Experimental results

[measured] Fe2P (C22 type, P-62m, 9 atoms per cell): volume of the conventional unit cell = 103.2 Å³, or 11.47 Å³ per atom